DFT results

Co2(OH)3Cl (R-3m), double counting: following, kelvin: 600 by PBEsol+DMFT at 600 K => magnetic ions' share of the states at the poorer edge of the gap by DMFT, taken as 0 if there is no gap or a wide band sets it 81 %, mean lasting moment of the Co atoms by DMFT 2.9 μB
TiOSe (Pmmn) by r2SCAN+rVV10 => calculated band gap 0.95 eV
lithium magnesium indium chloride Li₆Mg₅In₄Cl₂₀ (I4/mmm, No. 139) by r2SCAN+rVV10 => volume 21.3 Å³/atom
Y₂AsO₄(N₃) (P-1, No. 2) by r2SCAN+rVV10 => calculated least direct gap 3.40 eV
dhcp La (P63/mmc) by PBEsol => elastic constant C33 63.03 GPa, elastic constant C44 15.45 GPa, Poisson's ratio (Hill average) 0.221, longitudinal speed of sound in a polycrystal 2.794 km/s, transverse speed of sound in a polycrystal 1.672 km/s, elastic Debye temperature 169.4 K [lab value: Poisson's ratio 0.28 (dhcp, 300 K), longitudinal speed of sound 2770 m/s (hexagonal, 293 K), transverse speed of sound 1540 m/s (α), Debye temperature 142 K (low-temperature value)]
BeSiO₃ (P4₂/ncm, No. 138) by HSE06 => calculated least direct gap 7.36 eV, density 3.28 g/cm³, energy above competing phases 184 meV/atom
vacancy-ordered double perovskite rubidium hexabromostannate (Fm-3m, No. 225) by DD-r2SCANH with spin-orbit coupling => excess of the least direct gap over the band gap by DD-r2SCANH 0.00 eV
hafnium zirconium nitride HfZrN (P3m1, No. 156) by PBEsol => logarithmic mean energy of the phonons that couple 18.2 meV, London penetration depth without defects 63 nm, coherence length without defects 47 nm, spread of the superconducting gap over the Fermi surface 52 %, product of λ and the phonons' mean square energy 554 meV²